DFT results

CsTi3O(PO4)(P2O7)2 [#8] was studied in r²SCAN, where its C44 equals 34.7 GPa, its C55 equals 35.2 GPa, its C66 equals 42.0 GPa, its C15 equals 17.8 GPa, its C25 equals 10.0 GPa and its C35 equals -10.1 GPa.
Ca3MoO6 [P21/c] was studied in r²SCAN, where its C46 equals -6.7 GPa.
Ba8Bi4O17 [#1] was studied in r²SCAN, where its C45 equals -2.5 GPa, its C46 equals 3.4 GPa and its C56 equals 0.6 GPa.
Within r²SCAN, HfCoZn2 [Pmmn] is found to have a C11 of 230 GPa, a C12 of 79.6 GPa, a C13 of 117 GPa, a C22 of 195 GPa, a C23 of 107 GPa and a C33 of 140 GPa.
Within r²SCAN+rVV10, C30H18O6 [#2] is found to have a C11 of 19.3 GPa, a C12 of 10.7 GPa, a C13 of 6.0 GPa, a C22 of 17.8 GPa, a C23 of 6.1 GPa and a C33 of 28.1 GPa.
Within r²SCAN, NaPt2Se3 [#186] is found to have a C11 of 96.2 GPa, a C12 of 35.6 GPa, a C13 of 21.1 GPa, a C33 of 34.1 GPa and a C44 of 9.0 GPa.
Ti3NbC [#12] was studied in r²SCAN, where its C46 equals -2.7 GPa.
YRu2Zn20 [#227] was studied in r²SCAN, where its C11 equals 180 GPa, its C12 equals 69.1 GPa and its C44 equals 65.1 GPa.